Calculations on ZrCoZn (space group P-62m) with MACE-MPA-0 (machine-learned potential) yield a unit-cell volume of 140.6 Å³ and a number of atoms in the cell of 9.
Calculations on NiSc$_2$Si (space group P2$_1$/m, monoclinic) with PBE yield a unit-cell volume (8 atoms) of 141.1 Å³.
Calculations on BaMgC$_2$O$_6$ (space group R3m, rhombohedral) with r²SCAN yield a unit-cell volume (hexagonal axes, 30 atoms) of 395.7 Å³.
With r²SCAN, we obtain for CdHgS$_2$ (space group P3m1, trigonal) a unit-cell volume of 102.9 Å³ and a number of atoms in the cell of 4.
Calculations on L12 MnNi$_3$ with MEAM (force field) yield a unit-cell volume of 45.16 Å³ and a number of atoms in the cell of 4.
Calculations on TiZnCdSe$_4$ (space group I$\bar{4}$, tetragonal) with PET-OMat-S (machine-learned potential) yield a unit-cell volume (14 atoms) of 387.0 Å³.
Calculations on Al$_3$FeY$_3$Si$_2$ (space group P$\bar{6}$2m, hexagonal) with r²SCAN yield a unit-cell volume (Z = 1) of 172.0 Å³.
Calculations on Ge$_2$Ir$_4$O$_3$ (space group P$\bar{1}$, triclinic) with r²SCAN yield a unit-cell volume of 263.9 Å³ and a number of atoms in the cell of 18.
With r2SCAN+D3(BJ), we obtain for TiZr$_2$S$_2$Se$_4$ (space group C2/m, monoclinic) a unit-cell volume (Z = 2) of 422.2 Å³.
Calculations on MnAuF$_4$ (space group I4/mcm, tetragonal) with PBE+U yield a unit-cell volume (24 atoms) of 322.1 Å³.
With r2SCAN+rVV10, we obtain for Ag$_2$SrBaRb$_4$ (space group P3m1, trigonal) a unit-cell volume (8 atoms) of 497.5 Å³.
Calculations on NiCo$_2$Nb (space group P4/mmm, tetragonal) with r²SCAN yield a unit-cell volume (4 atoms) of 47.51 Å³.